Computed values

## tetragonal Mg₂Zn₃SeS₄ (space group I-4m2), fluorine incorporated on the sulfur sublattice, 4f position, fractional coordinates 0, 0.5, 0.64, optimal growth conditions for forming this defect
r2SCAN with HSE06 band edges results
formation energy E_f of the defect with charge +1 for a Fermi level at the top of the valence band: -0.73 eV
formation energy E_f of the defect with charge 0 for a Fermi level at the top of the valence band: 2.45 eV
formation energy E_f of the defect with charge -1 for a Fermi level at the top of the valence band: 4.87 eV